Simulation summary

r2SCAN+rVV10 run on hexagonal WS2(0001)/rhombohedral B6As(01-12) interface finished: work of separation W_sep = 0.541 J/m2, shortest interatomic distance across the interface = 1.92 Å, interface dipole potential step ΔV = 0.469 eV
r2SCAN+rVV10 run on Bi(0001) on rock salt-structured TaC(110) finished: work of separation W_sep = 1.37 J/m2, θc = 0 °, equilibrium interfacial distance d0 = 2.37 Å
r2SCAN+rVV10 run on I4/mcm Cr5B3(112) on P63mc ZnS(10-10) [4H polytype] (remark: this method failed a lab check: work of separation) finished: work of separation W_sep = 2.18 J/m2
r2SCAN+rVV10 run on cubic CoGa(110)/monoclinic AlGa3N4(010) [wurtzite (11-20)] interface (remark: this method failed a lab check: work of separation) finished: work of separation W_sep = 1.61 J/m2
r2SCAN+rVV10 run on hexagonal MnAs(10-10)/tetragonal Si3Ge(112) [diamond structure (110)] interface (remark: this method failed a lab check: work of separation) finished: work of separation W_sep = 2.25 J/m2
r2SCAN+rVV10 run on F-43m GaN(110) on F-43m SiC(110) finished: ideal work of separation = 6.00 J/m2, shortest interatomic distance across the interface = 1.79 Å, interfacial dipole shift = -0.97 eV
r2SCAN+rVV10 run on hexagonal SrAgP(0001)/tetragonal CaMoO4(112) interface finished: work of separation W_sep = 0.85 J/m2, shortest interatomic distance across the interface = 2.35 Å, interface dipole potential step ΔV = -2.16 eV
r2SCAN+rVV10 run on hexagonal PbI2(0001) [4H polytype]/hexagonal GaS(0001) interface finished: work of separation W_sep = 0.168 J/m2, shortest interatomic distance across the interface = 3.75 Å, interface dipole potential step ΔV = -0.00831 eV
r2SCAN+rVV10 run on cubic Au(111)/orthorhombic BiTaO4(010) interface (remark: this method failed a lab check: work of separation) finished: work of separation W_sep = 0.47 J/m2
r2SCAN+rVV10 run on P4/nmm HfSiS(001) on P213 CoSi(100) finished: work of separation W_sep = 0.86 J/m2, shortest interatomic distance across the interface = 2.19 Å, contact potential difference (CPD) = 0.09 eV
r2SCAN+rVV10 run on tetragonal CuInSe2(110)/triclinic Te3SeO8(001) interface finished: work of separation W_sep = 0.297 J/m2, shortest interatomic distance across the interface = 2.18 Å, interface dipole potential step ΔV = 1.11 eV
r2SCAN+rVV10 run on cubic TiN(100)/cubic FeNi3(100) interface finished: work of separation W_sep = 2.81 J/m2, shortest interatomic distance across the interface = 1.96 Å, contact potential difference (CPD) = -1.81 eV
r2SCAN+rVV10 run on Sb(0001) on tungsten carbide-structured MoC(10−10) finished: work of separation W_sep = 1.06 J/m2, work of adhesion Wad (at most 2γ_metal) = 0.60 J/m2, θc = 0 °, equilibrium interfacial distance d0 = 1.98 Å
r2SCAN+rVV10 run on hexagonal Co(0001)/W(111) (Pm-3n) interface finished: work of separation W_sep = 4.94 J/m2, shortest interatomic distance across the interface = 2.42 Å, contact potential difference (CPD) = 0.754 eV
r2SCAN+rVV10 run on cubic Ta3Al2C(110)/cubic Au(110) interface finished: work of separation W_sep = 3.94 J/m2, shortest interatomic distance across the interface = 2.47 Å, contact potential difference (CPD) = -0.924 eV
r2SCAN+rVV10 run on trigonal Co2AlSi2(01-11)/tetragonal Ga2AsP(100) [zincblende (110)] interface (remark: this method failed a lab check: work of separation) finished: work of separation W_sep = 1.83 J/m2
r2SCAN+rVV10 run on Pnma Cr3C(010) on R-3m SrCN2(11-20) (remark: this method failed a lab check: work of separation) finished: work of separation W_sep = 1.84 J/m2
r2SCAN+rVV10 run on cubic Sc4C3(110)/tetragonal BaTiO3(110) interface finished: work of separation W_sep = 2.16 J/m2, shortest interatomic distance across the interface = 2.08 Å, interface dipole potential step ΔV = 0.03 eV
r2SCAN+rVV10 run on cubic Pt(100)/cubic ScSe(100) interface, lattice match 2 finished: work of separation W_sep = 3.40 J/m2, shortest interatomic distance across the interface = 2.45 Å, contact potential difference (CPD) = 2.80 eV
r2SCAN+rVV10 run on cubic CaF2(110)/cubic Mg2Sn(110) interface finished: work of separation W_sep = 0.72 J/m2, shortest interatomic distance across the interface = 2.02 Å, interface dipole potential step ΔV = -2.97 eV
r2SCAN+rVV10 run on Cu(111) on molybdite-structured MoO3(100) (remark: this method failed a lab check: a work of adhesion's change between two substrates) finished: work of separation W_sep = 0.93 J/m2, work of adhesion Wad (at most 2γ_metal) = 0.93 J/m2, θc = 120 °
r2SCAN+rVV10 run on W(110) on wurtzite-structured ZnO(11−20) (remark: this method failed a lab check: a work of adhesion's change between two substrates) finished: work of separation W_sep = 2.48 J/m2, work of adhesion Wad (at most 2γ_metal) = 2.48 J/m2, θc = 112 °
r2SCAN+rVV10 run on cubic Pt(111)/cubic Cu(110) interface, lattice match 4 finished: work of separation W_sep = 4.10 J/m2, shortest interatomic distance across the interface = 2.46 Å, contact potential difference (CPD) = 1.19 eV
r2SCAN+rVV10 run on P4mm PbTiO3(210) on Fm-3m PbS(100) finished: work of separation W_sep = 0.851 J/m2, shortest interatomic distance across the interface = 2.29 Å, interface dipole potential step ΔV = -0.00769 eV
r2SCAN+rVV10 run on cubic Cu15Si4(100)/trigonal Ni2In3(01-11) interface finished: work of separation W_sep = 2.36 J/m2, shortest interatomic distance across the interface = 2.24 Å, contact potential difference (CPD) = 0.46 eV
r2SCAN+rVV10 run on R-3m B13C2(01-15) on F-43m AlP(110) (remark: this method failed a lab check: work of separation) finished: work of separation W_sep = 2.31 J/m2
r2SCAN+rVV10 run on hexagonal Zr(10-11)/cubic InP(110) interface (remark: this method failed a lab check: work of separation) finished: work of separation W_sep = 3.08 J/m2
r2SCAN+rVV10 run on cubic Li(100)/tetragonal ZrSiS(001) interface finished: work of separation W_sep = 1.20 J/m2, shortest interatomic distance across the interface = 2.44 Å, contact potential difference (CPD) = -1.81 eV
r2SCAN+rVV10 run on C2/c GdNbO4(010) on R-3 MgTiO3(01-12) finished: work of separation W_sep = 1.99 J/m2, shortest interatomic distance across the interface = 2.02 Å, interface dipole potential step ΔV = -0.13 eV
r2SCAN+rVV10 run on Ia-3 Lu2O3(110) on Fm-3m Li2Se(110) finished: work of separation W_sep = 1.03 J/m2, shortest interatomic distance across the interface = 1.85 Å, interface dipole potential step ΔV = -1.52 eV
r2SCAN+rVV10 run on P63/mmc Ti2AlN(0001) on I41/amd Mo2N(100) finished: work of separation W_sep = 4.94 J/m2, shortest interatomic distance across the interface = 1.92 Å, contact potential difference (CPD) = 0.855 eV
r2SCAN+rVV10 run on monoclinic ZrO2(110)/orthorhombic BaSiO3(001) interface finished: work of separation W_sep = 1.25 J/m2, shortest interatomic distance across the interface = 2.20 Å, interface dipole potential step ΔV = 1.78 eV